Simulation summary

When Ca₇NbSi₂N₉ (space group No. 11) is calculated with r2SCAN, the V_zz at the Nb nucleus is 14.0 ×10²¹ V/m², the electric field gradient asymmetry η at the niobium nucleus is 0.16, the Nb quadrupolar coupling magnitude is 108 MHz and the Nb NQR frequency ν_NQR (highest line) is 18.0 MHz.
We ran r2SCAN on Au3In2 (space group P-3m1) and found that its V_zz at the In nucleus is -2.67 ×10²¹ V/m², its electric field gradient asymmetry η at the indium nucleus is 0.00, its In quadrupolar coupling magnitude is 49.9 MHz and its In NQR frequency ν_NQR (highest line) is 8.32 MHz.
When the Ni-Pt-Sn compound NiPt₂Sn₄ (space group No. 166) is calculated with r2SCAN, the V_zz at the Ni nucleus is -5.24 ×10²¹ V/m², the electric field gradient asymmetry η at the nickel nucleus is 0.00, the Ni quadrupolar coupling magnitude is 20.5 MHz and the Ni NQR frequency ν_NQR (highest line) is 10.3 MHz.
We ran r2SCAN on AuInS (space group P21/c) and found that its V_zz at the In nucleus is -17.0 ×10²¹ V/m², its electric field gradient asymmetry η at the indium nucleus is 0.58, its In quadrupolar coupling magnitude is 317 MHz, its In NQR frequency ν_NQR (highest line) is 51.4 MHz, its V_zz at the S nucleus is -3.67 ×10²¹ V/m² and its electric field gradient asymmetry η at the sulfur nucleus is 0.82.
When potassium yttrium titanium oxide (KYTiO₄) (space group No. 57) is calculated with r2SCAN, the V_zz at the Ti nucleus is -1.13 ×10²¹ V/m², the electric field gradient asymmetry η at the titanium nucleus is 0.19, the Ti quadrupolar coupling magnitude is 6.74 MHz and the Ti NQR frequency ν_NQR (highest line) is 1.44 MHz.
When YSeF (space group No. 166) is calculated with r2SCAN, the V_zz at the Se nucleus is 4.26 ×10²¹ V/m², the electric field gradient asymmetry η at the selenium nucleus is 0.00, the V_zz at the F nucleus is -2.08 ×10²¹ V/m² and the electric field gradient asymmetry η at the fluorine nucleus is 0.00.
We ran r2SCAN+U+rVV10 on bismuth manganese bromide (Bi₂MnBr₈) (space group No. 12) and found that its V_zz at the Bi nucleus is 13.9 ×10²¹ V/m², its electric field gradient asymmetry η at the bismuth nucleus is 0.72, its Bi quadrupolar coupling magnitude is 142 MHz, its Bi NQR frequency ν_NQR (highest line) is 22.6 MHz, its V_zz at the Mn nucleus is 1.43 ×10²¹ V/m² and its electric field gradient asymmetry η at the manganese nucleus is 0.46.
We ran r2SCAN on the Y-Ru-Zn compound Y₂RuZn (space group No. 123) and found that its V_zz at the Y nucleus is 4.56 ×10²¹ V/m², its electric field gradient asymmetry η at the yttrium nucleus is 0.53, its V_zz at the Ru nucleus is -3.88 ×10²¹ V/m², its electric field gradient asymmetry η at the ruthenium nucleus is 0.00, its Ru quadrupolar coupling magnitude is 43.2 MHz and its Ru NQR frequency ν_NQR (highest line) is 13.0 MHz.
We ran r2SCAN on zirconium titanium antimonide (ZrTi₂Sb₃) (space group No. 26) and found that its V_zz at the Zr nucleus is 2.48 ×10²¹ V/m², its electric field gradient asymmetry η at the zirconium nucleus is 0.87, its Zr quadrupolar coupling magnitude is 10.6 MHz and its Zr NQR frequency ν_NQR (highest line) is 2.85 MHz.
We ran r2SCAN on tungsten nickel boride (WNiB) (space group No. 62) and found that its V_zz at the W nucleus is -9.17 ×10²¹ V/m², its electric field gradient asymmetry η at the tungsten nucleus is 0.49, its V_zz at the Ni nucleus is 2.85 ×10²¹ V/m², its electric field gradient asymmetry η at the nickel nucleus is 0.26, its Ni quadrupolar coupling magnitude is 11.2 MHz and its Ni NQR frequency ν_NQR (highest line) is 5.65 MHz.
When Sr2CaLaSe4 (space group P2/m) is calculated with r2SCAN+rVV10, the V_zz at the Ca nucleus is -0.19 ×10²¹ V/m², the electric field gradient asymmetry η at the calcium nucleus is 0.93, the Ca quadrupolar coupling magnitude is 0.191 MHz, the Ca NQR frequency ν_NQR (highest line) is 0.037 MHz, the V_zz at the La nucleus is 1.14 ×10²¹ V/m² and the electric field gradient asymmetry η at the lanthanum nucleus is 0.68.
When lanthanum platinum aluminum boride (La₂Pt₆AlB) (space group No. 107) is calculated with r2SCAN, the V_zz at the La nucleus is 2.30 ×10²¹ V/m², the La quadrupolar coupling magnitude is 11.4 MHz, the La NQR frequency ν_NQR (highest line) is 2.45 MHz, the V_zz at the Al nucleus is -1.38 ×10²¹ V/m² and the electric field gradient asymmetry η at the aluminum nucleus is 0.00.
We ran r2SCAN on the Ti-Ni-Pt compound Ti₂Ni₃Pt₄ (space group No. 12) and found that its V_zz at the Ti nucleus is -1.94 ×10²¹ V/m², its electric field gradient asymmetry η at the titanium nucleus is 0.80, its Ti quadrupolar coupling magnitude is 11.6 MHz and its Ti NQR frequency ν_NQR (highest line) is 2.31 MHz.
We ran r2SCAN+rVV10 on NaTa2Te4 (space group C2/m) and found that its V_zz at the Na nucleus is -0.46 ×10²¹ V/m², its electric field gradient asymmetry η at the sodium nucleus is 0.33, its Na quadrupolar coupling magnitude is 1.16 MHz, its Na NQR frequency ν_NQR (highest line) is 0.589 MHz, its V_zz at the Ta nucleus is 11.4 ×10²¹ V/m² and its electric field gradient asymmetry η at the tantalum nucleus is 0.63.
We ran r2SCAN+rVV10 on CdH₂SBr₂ (space group No. 36) and found that its V_zz at the S nucleus is -14.2 ×10²¹ V/m², its electric field gradient asymmetry η at the sulfur nucleus is 0.88, its S quadrupolar coupling magnitude is 23.8 MHz, its S NQR frequency ν_NQR (highest line) is 13.4 MHz, its V_zz at the Br nucleus is -18.5 ×10²¹ V/m² and its electric field gradient asymmetry η at the bromine nucleus is 0.24.
We ran r2SCAN+rVV10 on TlBiGeS₄ (space group No. 14) and found that its V_zz at the Tl nucleus is 5.32 ×10²¹ V/m², its electric field gradient asymmetry η at the thallium nucleus is 0.62, its V_zz at the Bi nucleus is 11.8 ×10²¹ V/m², its electric field gradient asymmetry η at the bismuth nucleus is 0.37, its Bi quadrupolar coupling magnitude is 120 MHz and its Bi NQR frequency ν_NQR (highest line) is 19.8 MHz.
We ran r2SCAN on the Mo-Pd-Pt compound MoPdPt (space group No. 62) and found that its V_zz at the Mo nucleus is 2.32 ×10²¹ V/m², its Mo quadrupolar coupling magnitude is 1.23 MHz, its Mo NQR frequency ν_NQR (highest line) is 0.368 MHz, its V_zz at the Pd nucleus is -3.26 ×10²¹ V/m² and its electric field gradient asymmetry η at the palladium nucleus is 0.21.
We ran r2SCAN on strontium iridium silicide (SrIr₃Si₂) (space group No. 74) and found that its V_zz at the Sr nucleus is 6.91 ×10²¹ V/m², its electric field gradient asymmetry η at the strontium nucleus is 0.09, its Sr quadrupolar coupling magnitude is 50.9 MHz, its Sr NQR frequency ν_NQR (highest line) is 8.48 MHz, its V_zz at the Si nucleus is -2.93 ×10²¹ V/m² and its electric field gradient asymmetry η at the silicon nucleus is 0.72.
We ran r2SCAN on potassium yttrium tungsten oxide (KYW₂O₈) (space group No. 15) and found that its V_zz at the W nucleus is 30.4 ×10²¹ V/m² and its electric field gradient asymmetry η at the tungsten nucleus is 0.81.
We ran r2SCAN on TlSeO₄ (space group No. 155) and found that its V_zz at the Se nucleus is -5.57 ×10²¹ V/m² and its electric field gradient asymmetry η at the selenium nucleus is 0.00.
When nickel gallium arsenide (Ni₉Ga₂As) (space group No. 123) is calculated with r2SCAN, the V_zz at the Ga nucleus is -0.11 ×10²¹ V/m², the electric field gradient asymmetry η at the gallium nucleus is 0.00, the Ga quadrupolar coupling magnitude is 0.470 MHz, the Ga NQR frequency ν_NQR (highest line) is 0.235 MHz, the V_zz at the As nucleus is 2.20 ×10²¹ V/m² and the electric field gradient asymmetry η at the arsenic nucleus is 0.00.
When Cu4AuSi (space group Imma) is calculated with r2SCAN, the V_zz at the Si nucleus is -3.61 ×10²¹ V/m² and the electric field gradient asymmetry η at the silicon nucleus is 0.25.
When cesium zinc hafnium sulfide (Cs₂ZnHfS₄) (space group No. 70) is calculated with r2SCAN+rVV10, the V_zz at the Cs nucleus is 5.39 ×10²¹ V/m², the electric field gradient asymmetry η at the cesium nucleus is 0.47, the Cs quadrupolar coupling magnitude is 0.447 MHz, the Cs NQR frequency ν_NQR (highest line) is 0.094 MHz, the V_zz at the Zn nucleus is -2.48 ×10²¹ V/m² and the electric field gradient asymmetry η at the zinc nucleus is 0.07.
When the Zr-Ti-Co compound Zr₂Ti₃Co₂ (space group No. 12) is calculated with r2SCAN, the V_zz at the Zr nucleus is -7.60 ×10²¹ V/m², the electric field gradient asymmetry η at the zirconium nucleus is 0.50, the Zr quadrupolar coupling magnitude is 32.3 MHz, the Zr NQR frequency ν_NQR (highest line) is 9.29 MHz, the V_zz at the Co nucleus is 5.25 ×10²¹ V/m² and the electric field gradient asymmetry η at the cobalt nucleus is 0.56.
When rubidium tungsten chloride (Rb₂WCl₆) (space group No. 12) is calculated with r2SCAN+U+rVV10, the V_zz at the Rb nucleus is 0.61 ×10²¹ V/m², the electric field gradient asymmetry η at the rubidium nucleus is 0.13, the Rb quadrupolar coupling magnitude is 1.96 MHz, the Rb NQR frequency ν_NQR (highest line) is 0.985 MHz, the V_zz at the W nucleus is 29.9 ×10²¹ V/m² and the electric field gradient asymmetry η at the tungsten nucleus is 0.46.
We ran r2SCAN+U on CaW(PO4)2 (space group C2/m) and found that its V_zz at the Ca nucleus is -4.08 ×10²¹ V/m², its electric field gradient asymmetry η at the calcium nucleus is 0.74, its Ca quadrupolar coupling magnitude is 4.02 MHz, its Ca NQR frequency ν_NQR (highest line) is 0.812 MHz, its V_zz at the W nucleus is 34.0 ×10²¹ V/m² and its electric field gradient asymmetry η at the tungsten nucleus is 0.40.
We ran r2SCAN on lanthanum magnesium rhodium oxide (La₂MgRhO₆) (space group No. 2) and found that its V_zz at the La nucleus is 9.80 ×10²¹ V/m², its electric field gradient asymmetry η at the lanthanum nucleus is 0.82, its La quadrupolar coupling magnitude is 48.8 MHz, its La NQR frequency ν_NQR (highest line) is 9.70 MHz, its V_zz at the Mg nucleus is 0.35 ×10²¹ V/m² and its electric field gradient asymmetry η at the magnesium nucleus is 0.48.
When the Sc-Co-Pt compound Sc₄CoPt₂ (space group No. 166) is calculated with r2SCAN, the V_zz at the Co nucleus is 0.54 ×10²¹ V/m², the electric field gradient asymmetry η at the cobalt nucleus is 0.86, the Co quadrupolar coupling magnitude is 5.49 MHz and the Co NQR frequency ν_NQR (highest line) is 1.08 MHz.
We ran r2SCAN on Ba3Nb6Si4O26 (space group P-62m) and found that its V_zz at the Ba nucleus is 2.00 ×10²¹ V/m², its electric field gradient asymmetry η at the barium nucleus is 0.11, its Ba quadrupolar coupling magnitude is 11.4 MHz, its Ba NQR frequency ν_NQR (highest line) is 5.73 MHz, its V_zz at the Nb nucleus is -6.56 ×10²¹ V/m² and its electric field gradient asymmetry η at the niobium nucleus is 0.05.
We ran r2SCAN on the Ti-V-Mo compound TiV₆Mo₃ (space group No. 11) and found that its V_zz at the Ti nucleus is -0.37 ×10²¹ V/m², its electric field gradient asymmetry η at the titanium nucleus is 0.84, its Ti quadrupolar coupling magnitude is 2.23 MHz and its Ti NQR frequency ν_NQR (highest line) is 0.442 MHz.
We ran r2SCAN on ZnNi2Se3 (space group P-3m1) and found that its V_zz at the Zn nucleus is -2.64 ×10²¹ V/m², its electric field gradient asymmetry η at the zinc nucleus is 0.00, its Zn quadrupolar coupling magnitude is 7.78 MHz, its Zn NQR frequency ν_NQR (highest line) is 2.33 MHz, its V_zz at the Se nucleus is -5.45 ×10²¹ V/m² and its electric field gradient asymmetry η at the selenium nucleus is 0.43.
We ran r2SCAN on GaPOSe₃ (space group No. 1) and found that its V_zz at the Ga nucleus is -3.47 ×10²¹ V/m², its electric field gradient asymmetry η at the gallium nucleus is 0.90, its Ga quadrupolar coupling magnitude is 14.3 MHz, its Ga NQR frequency ν_NQR (highest line) is 8.08 MHz, its V_zz at the P nucleus is -0.73 ×10²¹ V/m² and its electric field gradient asymmetry η at the phosphorus nucleus is 0.86.